DFT results

LDA predicts that cubic VRh [#221] has a volume of the conventional unit cell of 26.51 Å³ and a number of formula units Z of 1.
MACE-MPA-0 (machine-learned potential) predicts that tetragonal Ta₄TiNbFe₂ [#123] has a volume of the conventional unit cell (Z = 1) of 129.7 Å³.
r2SCAN predicts that monoclinic ordered Mg₀.₂₅Hg₀.₇₅S₀.₂₅Te₀.₇₅ [#8] has a volume of the conventional unit cell of 516.2 Å³, a number of atoms in the cell of 16 and a volume per atom of 32.26 Å³.
r2SCAN+U gives CsNiPO4·6H2O [F-43m] a volume of the conventional unit cell of 999.0 Å³ and a number of formula units Z of 4.